Simulation summary

r²SCAN gives Au-197 Moessbauer spectrometry of cubic AgAuSb (F4̄3m, no. 216) a QS(Au) of 0.00 mm/s.